Calculated properties

Compound & Symmetry & Case & Functional & Remark & Surface energy [J/m²] \\
\hline
LiDy2NbO6 & R3 & (10-11) surface & DFT-r2SCAN & - & 1.13 \\
PrSn$_2$ intermetallic & Cmmm & (0 6 1) slab & DFT-r2SCAN & - & 0.62 \\
BaSnO$_2$S & P4/mmm & (1 0 2) slab & r2SCAN+rVV10 & - & 0.46 \\
rubidium copper hafnium sulfide (RbCuHfS$_3$) & Cmcm & (0 1 0) slab & DFT-r2SCAN & - & 0.33 \\
PdIn intermetallic & P2$_1$3 & (0 0 1) slab, 7.8 Å film & DFT-r2SCAN & - & 0.95 \\
FeCoPdNi & P4mm & (110) surface, 5.4 Å film & DFT-PBEsol & - & 2.33 \\
LaFeSi2 & Cmcm & (100) surface, 4.1 Å film & DFT-PBEsol & - & 1.70 \\
ScTi$_3$ intermetallic & Cmcm & (0 0 1) slab, 4.7 Å film & MACE-MPA-0 (machine-learned potential) & - & 1.39 \\
Pd5InAl2 & Cmmm & (010) surface & DFT-r2SCAN & - & 1.31 \\
Nb$_2$Fe$_3$Al intermetallic & P6$_3$/mmc & (20$\bar{2}$1) slab & DFT-r2SCAN & - & 2.57 \\
Al$_2$SiSe & I$\bar{4}$2d & (1 0 3) slab & DFT-r2SCAN & - & 0.89 \\
Sr-åkermanite (distrontium magnesium disilicate) & - & (0 0 1) slab, terminated by 2 Sr, with 2 O beneath & DFT-r2SCAN & - & 1.17 \\
D023 zirconium trialuminide & - & (0 0 1) slab & DFT-r2SCAN & - & 1.70 \\
lanthanum rhodium silicide (LaRh$_5$Si$_2$) & Immm & (1 0 0) slab, LaRh$_5$Si$_2$-terminated, with LaRh$_5$Si$_2$ beneath & DFT-r2SCAN & - & 1.87 \\
Nb$_6$Ni$_{16}$Ge$_3$As$_4$ & I4/mmm & (1 0 1) slab, no spin & DFT-r2SCAN & - & 1.74 \\
Hf$_3$IrAu$_2$Al$_3$ intermetallic & P$\bar{6}$2m & (10$\bar{1}$0) slab, 5.8 Å film & DFT (LDA) & doubtful: it includes the strain energy of another functional's geometry & 2.38 \\
Cs$_4$MgBi$_2$ intermetallic & Pbca & (0 1 0) slab & DFT-r2SCAN & - & 0.19 \\
Sr3V2O8 & C2 & (100) surface, 13.1 Å film & BLYP & doubtful: it includes the strain energy of another functional's geometry & 0.59 \\
CoTe3 & P2/m & (100) surface, no spin & r2SCAN+rVV10 & - & 0.36 \\
CaAg$_2$Ga intermetallic & R$\bar{3}$m & (10$\bar{1}$0) slab, 3.9 Å film & HISS & doubtful: it includes the strain energy of another functional's geometry & 0.84 \\
MnPd$_5$ intermetallic & P$\bar{6}$2m & (10$\bar{1}$0) slab & DFT-r2SCAN & - & 1.75 \\
Ta$_2$Mn$_3$Co intermetallic & R$\bar{3}$m & (12$\bar{3}$2) slab & DFT-r2SCAN & - & 2.72 \\
CoGa$_4$Al intermetallic & I4/mcm & (1 1 2) slab, no spin & DFT-r2SCAN & - & 1.08 \\
LuTaRu$_4$Sn$_2$ intermetallic & I4$_1$/amd & (1 0 3) slab & DFT-r2SCAN & - & 2.23 \\